DFT results

- tetragonal Co3Fe3Pt2 [P-4m2]: GGA-PBE cell volume V 101.1 Å³, number of atoms in the cell 8
- rhombohedral Cr3FeMo2 [R-3m]: r²SCAN cell volume V (hexagonal axes, 18 atoms) 226.6 Å³
- rhombohedral Al2O6SrZr [R32]: PET-OMat-S (machine-learned potential) cell volume V (hexagonal axes, 30 atoms) 315.7 Å³, volume per atom 10.52 Å³
- orthorhombic HgMg2O3 [Immm]: GGA-PBE cell volume V (Z = 2) 139.7 Å³
- rhombohedral AlFe6Pt [R-3m]: r²SCAN cell volume V (hexagonal axes, 24 atoms) 302.6 Å³
- tetragonal O4ScTa [P-4m2]: MACE-MPA-0 (machine-learned potential) cell volume V 64.60 Å³, number of atoms in the cell 6, volume per atom 10.77 Å³
- BaZn2B2 [I4/mmm]: GGA-PBE cell volume V (Z = 2) 173.6 Å³
- perovskite MnO3V [Pnma]: r2SCAN+U cell volume V 200.0 Å³, number of atoms in the cell 20